Calculated properties

Within r2SCAN+rVV10, pyrite-type magnesium ditelluride is found to have a one-dimensional rms displacement of Mg atoms at 298 K of 0.120 angstrom and a one-dimensional rms displacement of Te atoms at 298 K of 0.102 angstrom.

Within r2SCAN meta-GGA, HfZr2Co2 in P4/mbm, no. 127 is found to have a Fermi-level DOS including spin-orbit effects of 1.09 per eV per atom and a cohesion energy calculated with SO coupling of 5.43 eV atom⁻¹.